First-principles data

Calculations on Ta3Hf3GeSi2 (P-62m) with GAM yield a volume of the unit cell (Z = 1) of 155.0 Å³.
Calculations on HfZrCO (P4/mmm) with DFT-LDA yield a volume of the unit cell of 47.00 Å³ and a number of formula units Z of 1.